Task: estimate the r2SCAN meta-GGA result for 2H-SiC (P63mc) (+0.8% biaxial strain in the (11-20) plane).
Answer: out-of-plane strain ε<sub>⊥</sub> for the (11-20) orientation -0.220 %

Q: What does r2SCAN meta-GGA give for NbAu<sub>2</sub> (P6/mmm) (under biaxial strain of -1.5% in the (11-20) plane)?
A: The out-of-plane strain ε<sub>⊥</sub> for the (11-20) orientation is 1.221 %.